Compound & Symmetry & System & Theory & Remark & Result \\
\hline
Sr3SiO & Pnma & self-trapped electron & r2SCAN+rVV10 & no self-trapped carrier was found & trapping energy 0.00 eV \\
rhombohedral ZrSe$_{2}$ & R$\bar{3}$m & - & hybrid DFT (HSE06) & - & electronic permittivity 9.04; refractive index 3.01; birefringence 1.011; reflectance below the gap 0.251; electronic polarisability 13.7 Å³ per formula unit \\
orthorhombic BeCd$_{2}$O$_{3}$ & Cmc2$_{1}$ & - & DFT (r2SCAN) & - & strongest Raman line 543 cm-1; strongest Raman line percent of area 33; strongest Raman line efficiency 260 ×10⁻⁹ per cm per sr; total Raman efficiency 780 ×10⁻⁹ per cm per sr; mean electronic permittivity 4.53 \\
orthorhombic SnNiAgS$_{4}$ & Imma & - & DFT (r2SCAN) & - & nearest neighbours (Ni–S) 2.34 Å; nearest neighbours (Ag–S) 2.44 Å; nearest neighbours (Sn–S) 2.53 Å \\
orthorhombic HfCdMg$_{5}$O$_{8}$ & Immm & - & DFT (PBEsol) & - & bulk modulus 129 GPa \\
hexagonal BaGeTeO$_{6}$ & P$\bar{6}$c2 & - & hybrid DFT (HSE06) & - & calculated least direct gap 5.26 eV; calculated band gap with spin-orbit coupling 4.95 eV \\
gold mercury gallium telluride (AuHg$_{2}$GaTe$_{4}$) & #82 & - & DFT (r2SCAN) & - & lowest optical phonon at the zone centre (negative if imaginary) 18.62 cm⁻¹ \\
KCaAsO4 & Cmcm & - & r2SCAN+SOC & - & valence spin splitting 0.00 meV; valence spin splitting coefficient α 0.00 eV Å; conduction spin splitting 0.00 meV; conduction spin splitting coefficient α 0.00 eV Å \\
orthorhombic CaSrSi & Pnma & - & r2SCAN+SOC & The undoped crystal's own electrons and holes change the coefficient by 10 μV/K or more up to 10¹⁸ per cm³ at 600 K and up to 10¹⁹ at 900 K, and the second set's often at heavier doping and lower temperature too. Those values, of which some even have their sign reversed, hang on the gap, and on giving electrons and holes the same relaxation time. r2SCAN usually makes a gap too narrow & undoped Seebeck coefficient with scattering by density of states (600 K) -582 μV/K; undoped Seebeck coefficient with scattering by density of states (900 K) -388 μV/K \\
orthorhombic Ru$_{2}$MgCa$_{2}$ & Immm & - & DFT (r2SCAN) & - & energy of formation 0.02 eV/atom \\
Na3As-type Li$_{3}$P & - & point defect $\mathrm{V_{P}}$ & DD-RSH-CAM & further charges may be stable & transition level above valence band (+2/+1) 0.59 eV; transition level below conduction band (+2/+1) 1.10 eV; transition level above valence band (+1/0) 1.65 eV; transition level below conduction band (+1/0) 0.04 eV \\
trigonal In$_{2}$Sc$_{4}$O$_{9}$ & P$\bar{3}$c1 & - & DFT (r2SCAN) & - & mean phonon frequency (Sc) 284 cm-1; mean phonon frequency (In) 172 cm-1; mean phonon frequency (O) 422 cm-1 \\